DFT-PBE run on magnesium indium sulfide (Imma) finished: E_f = -0.74 eV per atom